Computed values

Zr66Ta34 amorphous alloy / r2SCAN (remark: a learned potential made the glass; some cells are partly ordered; this method failed its lab check) / total thermal conductivity at 300 K: 5.87 W/mK / electronic contribution to the thermal conductivity at 300 K: 5.36 W/mK / lattice thermal conductivity at 300 K: 0.52 W/mK
amorphous Zr67W33 / r2SCAN (remark: a learned potential made the glass; some cells are partly ordered; this method failed its lab check) / total thermal conductivity at 300 K: 5.73 W/mK / electronic contribution to the thermal conductivity at 300 K: 5.19 W/mK / lattice thermal conductivity at 300 K: 0.54 W/mK
Ti56Ta18Zr12Si14 amorphous alloy / r2SCAN (remark: a learned potential made the glass; some cells are partly ordered; this method failed its lab check) / total thermal conductivity at 300 K: 4.71 W/mK / electronic contribution to the thermal conductivity at 300 K: 4.16 W/mK / lattice thermal conductivity at 300 K: 0.55 W/mK
Nb30Cu20Ni20Ti15Zr15 amorphous alloy / r2SCAN (remark: a learned potential made the glass; this method failed its lab check) / total thermal conductivity at 300 K: 5.53 W/mK / electronic contribution to the thermal conductivity at 300 K: 4.82 W/mK / lattice thermal conductivity at 300 K: 0.72 W/mK